First-principles data

crystal & symmetry & method & result \\
\hline
Zn2Sn2As3P & C2 & AMSET without the carriers' screening of phonons (r2SCAN's bands fitted to HSE06's, with spin-orbit coupling) & S (AMSET, n$_{e}$ = 10¹⁹ cm⁻³, T = 600 K) -109 μV K⁻¹; inverse electron lifetime due to polar phonons in the impurity-free crystal at 600 K 9.9 per ps; ratio of POP to total scattering rate for electrons in the pristine crystal at T = 600 K 91 % \\
ZrCo$_{2}$Ge$_{2}$ & I4/mmm, tetragonal & DFT (r2SCAN) & optical dielectric constant (real part, 633 nm) 5.0; optical dielectric constant (imaginary part, 633 nm) 14 \\
Ni$_{4}$TiGeO$_{8}$(311) & F$\bar{4}$3m, cubic & r2SCAN+U & surface formation energy 1.80 J/m2 \\
Ba$_{2}$UCu$_{2}$As$_{4}$ & C2/m, monoclinic & r2SCAN+rVV10 & net magnetization 0.00 μB/atom \\